Simulation summary

Crystal; Symmetry; System; Method; Result
Sc4Co; I4/m, tetragonal; -0.5% equibiaxial strain in (100); GGA-PBEsol; "D(E) averaged from about 0.2 eV below to about 0.2 eV above EF 1.210 states/eV per atom; ΔE vs. the undeformed cell 0.236 meV atom⁻¹; average in-plane stress (tensile positive) -0.380 GPa"
TiTaSb; I4/mmm, tetragonal; +1.8% shear, axes [001] and [110]; r2SCAN meta-GGA; "D(E) averaged from about 0.2 eV below to about 0.2 eV above EF 0.574 states/eV per atom; ΔE vs. the undeformed cell 0.791 meV atom⁻¹; τ_shear 0.728 GPa"